compound	space group	case	functional	result
CaO2	No. 15	substitutional nitrogen impurity at the oxygen site (N_O)	r2SCAN with HSE06 band edges	zero phonon line (hole capture at charge -1) 2.98 eV; relaxation energy (hole capture at charge -1) 1.53 eV; mean phonon energy (hole capture at charge -1) 71 meV; lower bound on the Huang Rhys factor (hole capture at charge -1) 21.6; classical barrier to nonradiative capture (hole capture at charge -1) 0.34 eV; emission peak if radiative (hole capture at charge -1) 1.44 eV
Rb14Ba2O9	No. 147	-	r2SCAN+rVV10	energy above hull 9 meV/atom; cohesive energy 3.06 eV/atom; density 4.16 g/cm³
Ga3Al5N7As	No. 156	-	HSE06 hybrid DFT	density of states within about 0.4 eV of the Fermi level 0.048 states/eV per atom
Y3SeP2	No. 71	-	r2SCAN meta-GGA	lowest optical phonon at the zone centre (negative if imaginary) 109.9 cm⁻¹